U3Pt3Sb4 [I-43d, no. 220]; r2SCAN meta-GGA; magnetic moment 0.00 μB per formula unit
L10 FeNi; AM05; net moment per formula unit 3.14 μB
CuMg2As2O8 [P-1, no. 2]; PBEsol+SOC (remark: other calculations of this phase find no net moment); M_tot per f.u. 1.00 μ_B
Pb2NbRuO6 [P4/mmm]; DFT (PBE) (remark: another spin order may be lower); magnetic moment 1.12 μB per formula unit
NaAg2Pr3Br12 [P3, no. 143]; r2SCAN+rVV10 (remark: 4f moments left out); net moment 0.00 μB/formula unit
Bi2Al5Se8Br5 [P3m1, no. 156]; r2SCAN+rVV10; M_tot per f.u. 0.00 μ_B
Hg2MnReO6 [Fm-3m, no. 225]; HSE06 hybrid DFT (remark: not the ground state); magnetic moment 4.03 μB/formula unit
ZrZnGe2 [P4/mmm]; r2SCAN meta-GGA; total magnetic moment 0.00 μB per formula unit
CsTiICl2 [P4/mmm, no. 123]; RPBE (remark: another spin order may be lower); total magnetic moment 2.0 μB per formula unit
RbInH4 [I41/a]; r2SCAN meta-GGA; M_tot per f.u. 0.00 μ_B
Ti3FePd12 [P-6m2, no. 187]; r2SCAN meta-GGA; total spin moment per formula unit 0.00 μB
Cu4AgZn5 [P4/mmm]; r2SCAN meta-GGA; M_tot per f.u. 0.00 μ_B
LiRuF6 [R-3]; r2SCAN meta-GGA (remark: other calculations of this phase find no net moment); total spin moment per formula unit 3.00 μB
BiCuOS [P4/nmm, no. 129]; r2SCANh; net magnetic moment 0.00 μB/formula unit
TlDyTe2 [R-3m, no. 166]; r2SCAN+rVV10 (remark: 4f moments left out); net moment per formula unit 0.00 μB
YCuMnGe2 [I-4m2, no. 119]; r2SCAN meta-GGA; net magnetic moment 3.72 μB per formula unit
NaCaAs [P4/nmm, no. 129]; r2SCAN meta-GGA; magnetic moment 0.00 μB per formula unit
Co2Pt6Ni [Fmmm, no. 69]; DFT (PBEsol); magnetic moment 6.82 μB per formula unit
CrZrNbN3 [I4mm, no. 107]; DFT (PBEsol) (remark: another spin order may be lower); net magnetic moment 2.24 μB per formula unit
Cr3AgS8 [C2/m, no. 12]; TASK (remark: another spin order may be lower); magnetic moment 3.20 μB/formula unit
SrTeF6 [Pna21, no. 33]; r2SCAN meta-GGA; magnetic moment 0.00 μB per formula unit
LiBF4 [P3121, no. 152]; r2SCAN meta-GGA; magnetic moment 0.00 μB per formula unit
PtNi5 [P4/mmm, no. 123]; HSEsol; total spin moment 4.52 μB per formula unit
CaCrSnO5 [C2/c]; PBE+U (remark: another spin order may be lower); net magnetic moment 2.0 μB per formula unit
K4ZnBi2 [R-3m, no. 166]; HSE06+D3; M_tot per f.u. 0.00 μ_B
CaZrO3 [Cmcm, no. 63]; r2SCAN meta-GGA; total magnetic moment 0.00 μB/formula unit
Li3SiTe3 [P-3, no. 147]; r2SCAN+rVV10; magnetic moment 0.00 μB/formula unit
Fe4PbMn3O12 [Immm, no. 71]; r2SCAN meta-GGA (remark: another spin order may be lower); total magnetic moment 3.6 μB per formula unit
VOsIrZn [R-3m]; r2SCAN meta-GGA; net magnetic moment 0.00 μB/formula unit
MgMn2O4 [I41/a, no. 88]; r2SCAN meta-GGA (remark: not the ground state); M_tot per f.u. 8.00 μ_B
Ca3Pb2As2Se2 [P-3m1, no. 164]; r2SCAN+rVV10; total magnetic moment 0.00 μB per formula unit
Gd2YO3Cl3 [Pmmn, no. 59]; DFT (PBE); magnetic moment per formula unit 0.00 μB